At the HSE level, cubic double perovskite O₆ScSr₂Ta shows a computed band-gap energy of 4.78 eV.
At the HSE level, monoclinic Ca₂NbNdO₆ [No. 7] (remark: 4f levels left out) shows a computed band-gap energy of 5.26 eV.
At the HSE level, rhombohedral InK₄La₃O₈ [No. 166] shows a computed band-gap energy of 3.72 eV.
According to PBEsol+DMFT, tetragonal B₂MoRe [No. 119] (1:1 superlattice) has a computed band-gap energy of 0.00 eV.